{"formula": "Ba2SeH2", "sg": "P-3m1", "xc": "HSE", "unit-cell volume [Å³]": 136.5, "number of formula units Z": 1, "volume per atom [Å³]": 27.30}